{"compound": "ordered Ba₀.₂Sr₀.₈O", "space_group": "C2/m", "method": "the Bethe-Salpeter equation for an X-ray absorption spectrum (on r2SCAN's bands)", "BSE-calculated cross-section σ at the first peak of the oxygen K-edge NEXAFS spectrum [Mb]": 2.13}